Calculated properties

HSEsol run on Au3AgSn3 (R-3) finished: volume of the conventional unit cell (hexagonal axes, 42 atoms) = 954.5 Å³
DFT-r2SCAN run on Os (P63/mmc) finished: volume of the conventional unit cell (2 atoms) = 28.08 Å³
DFT-r2SCAN run on CaCu₃Al₂ (Cmmm, orthorhombic) finished: conventional cell volume = 192.6 Å³, number of atoms in the cell = 12
DFT-PBEsol run on V₃Pt (Pm3̄m, cubic) finished: unit cell volume (Z = 1) = 54.52 Å³
DFT-PBEsol run on Cd₃SbCl₃ (Pm, monoclinic) finished: volume of the conventional unit cell = 229.9 Å³, number of atoms in the cell = 7, volume per atom = 32.84 Å³
PET-OMAD-S (machine-learned potential) run on AuAl (P2₁3, cubic) finished: cell volume V = 130.4 Å³, number of atoms in the cell = 8, volume per atom = 16.31 Å³
mBEEF run on LiYO₂ (P4/nmm, tetragonal) finished: unit cell volume (Z = 2) = 98.55 Å³
DFT-r2SCAN run on TaNbC₂ (C2/m, monoclinic) finished: unit cell volume = 210.0 Å³, number of formula units Z = 4
DFT-r2SCAN run on CaCo₂Ge₂ (I4/mmm, tetragonal) finished: volume of the conventional unit cell (Z = 2) = 164.4 Å³, volume per atom = 16.44 Å³
MACE-MPA-0 (machine-learned potential) run on ordered Ba₀.₅Sr₀.₅NbO₃ (P4/mmm, tetragonal) finished: cell volume = 139.3 Å³, number of atoms in the cell = 10, volume per atom = 13.93 Å³
DFT-r2SCAN run on La6NpTa17O54 (P-1) finished: unit cell volume (78 atoms) = 1037 Å³
r2SCAN+D4 run on Li₁₄Ir₅B₁₀C₁₀ (R3̄m, rhombohedral) finished: cell volume V (hexagonal axes) = 1060 Å³, number of formula units Z = 3